Computed values

Compound; Symmetry; Case; Theory; Remark; Result
SrZnOsO5; P-1; -; DFT (r2SCAN); -; formation energy -1.8 eV/atom
Ge2SiAs3; C2/m; -; r2SCAN+rVV10; -; "electron mass within layers 0.35 m_e; electron density of states mass 1.0 m_e; effective density of conduction states at 300 K 2.6e+19 per cm³; distance to the next conduction band 0.26 eV; hole mass 0.46 m_e; hole mass within layers 0.66 m_e"
Ta8Sn; I4/mmm; -; PET-MAD-S 1.6 (machine-learned potential); -; lowest optical phonon at the zone centre (negative if imaginary) 49.28 cm⁻¹
Ca4Ta2O9; P21/c; N on O's site, site 4e at 0.48 0.21 0.22; r2SCAN with HSE06 band edges; further charges may be stable; "transition level above valence band (0/-1) 2.21 eV; transition level below conduction band (0/-1) 3.37 eV"
Ca2PtAl3; P63/mmc; -; DFT (r2SCAN); -; "states at the Fermi level per eV per atom of its element (Ca 3d) 0.29; states at the Fermi level per eV per atom of its element (Pt 5d) 0.21; states at the Fermi level per eV per atom of its element (Al 3p) 0.42"
2H-tungsten(IV) sulfide; -; sulfur monovacancy; DFT (r2SCAN); -; transition level above valence band (0/-1) 0.89 eV
KCuS; Pnma; -; r2SCAN+rVV10; -; "quadrupole coupling size (Cu) 49.9 MHz; highest NQR line (Cu) 25.0 MHz; field gradient Vzz (S) -5.10 ×10²¹ V/m²; field gradient's asymmetry (S) 0.45; quadrupole coupling size (S) 8.55 MHz; highest NQR line (S) 4.42 MHz"
Mg2PdO4; Imma; -; DFT (r2SCAN); -; isochoric specific heat at 298 K 0.573 J/(g K)
Nb2FeCo9; P4/mmm; -; DFT (r2SCAN); -; "absorption of a small sphere in water (400 to 700 nm) 8.5 μm²/μm³; absorption of a small sphere in water (700 to 1350 nm) 2.7 μm²/μm³"
Hf2NbGa; P4/mmm; (110) facet, film thickness 12.1 Å; PET-MAD-S 1.6 (machine-learned potential); -; surface energy 2.0 J/m2
Be3Zn3TeSe5; Cm; -; hybrid DFT (HSE06); -; formation energy -0.8 eV/atom
AgAl2Se4; I-4; -; r2SCAN+rVV10; -; bulk modulus 36 GPa